Within r²SCAN, YPt₇Bi₂P₂ [No. 139] is found to have an electronic density of states N(E_F) with SO coupling of 0.29 per eV per atom.